Simulation summary

Q: What does HSE06 with spin–orbit coupling give for the interface of In0.0625Al0.6875Ga0.25Sb with InP1−xSbx (x = 0.375), pseudomorphic on Al0.5625Ga0.4375Sb(001)?
A: The electron barrier from the first layer into the second is -0.986 eV, the hole barrier from the first layer into the second is 0.148 eV, the calculated first layer's gap is 1.35 eV and the calculated second layer's gap is 0.511 eV.